Calculated properties

compound & symmetry & system & functional & remark & result \\
\hline
nickel boride (Ni₂₁B₂₀) & C2/m, #12 & - & r²SCAN & - & ρ 7.15 g/cm³; ΔE vs. competing phases 71 meV atom⁻¹; cohesive energy 5.59 eV/atom; total density of states (TDOS) at E_F 0.33 per eV per atom \\
AgLaSrSe₂S & Cmcm, #63 & holes & HSE06 + spin-orbit coupling & - & S (600 K, doping 1e+18 cm⁻³) 633 μV/K; S (600 K, doping 1e+19 cm⁻³) 436 μV/K; S (600 K, doping 1e+20 cm⁻³) 246 μV/K; S (600 K, doping 1e+21 cm⁻³) 105 μV/K \\
magnesium orthovanadate (Mg₃V₂O₈) & R3̄m, #166 & native O interstitial & HSE06 & further charges may be stable & (2+/+) thermodynamic transition level above the valence band edge 0.84 eV; (2+/+) thermodynamic transition level below the conduction band edge 4.14 eV; (+/0) thermodynamic transition level above the valence band edge 1.61 eV; (+/0) thermodynamic transition level below the conduction band edge 3.36 eV; (0/2−) thermodynamic transition level above the valence band edge 3.87 eV; (0/2−) thermodynamic transition level below the conduction band edge 1.11 eV \\
Bi₃ScSb₂S₉ & P3m1, #156 & - & vdW-DF2 & - & electron band mass 0.27 mₑ \\
InAsSe₃ & C2/m, #12 & H interstitial, in the growth that favours it most & r²SCAN+rVV10 with HSE06 band edges & - & defect formation enthalpy with the Fermi energy at midgap 0.90 eV \\
FeTa2S4 & P-3m1 & - & r²SCAN+rVV10 & - & maximum local spin magnetic moment μ_spin within a sphere 3.07 μB \\
GaBiTeO₆ & P312, #149 & - & r²SCAN & - & ΔE_hull 0.0 meV atom⁻¹; cohesive energy 4.20 eV/atom; ρ 7.21 g/cm³; spin-orbit-corrected formation energy per atom -1.418 eV/atom \\
Fe2Ir & C2/m & (100) surface, 16.7 Å film & r²SCAN & - & D(E) averaged from about 0.2 eV below to about 0.2 eV above E_F 0.699 states/eV per atom; spin polarization near the Fermi level -29.40 %; largest local magnetic moment (spin contribution) 3.185 μB \\
Mg8In2Sb & C2/m & - & r²SCAN & - & mean atoms-in-molecules (AIM) basin volume for Mg 12.3 Å3; mean atoms-in-molecules (AIM) basin volume for In 48.5 Å3; mean atoms-in-molecules (AIM) basin volume for Sb 53.7 Å3 \\
Ir₂Cu intermetallic & P3̄m1, #164 & - & r²SCAN & - & formation energy 0.06 eV/atom \\
Hf8C3P2N3 & P-3m1 & - & r²SCAN & - & average QTAIM charge of Hf 1.95 e; average QTAIM charge of C -2.13 e; average QTAIM charge of P -1.60 e; average QTAIM charge of N -2.01 e \\
CrP2O7 & P21 & - & r²SCAN+U and HSE06 & - & piezoelectric stress coefficient e_33 maximized over crystal orientation 0.38 C m⁻²; longitudinal d_max 3.2 pC/N; highest piezoelectric d constant for shear deformation 7.6 pC/N; absolute hydrostatic piezoelectric constant d_h 2.4 pC/N; effective g_33 along the optimum direction 49.4 mV m/N; maximum k_t² 1.3 % \\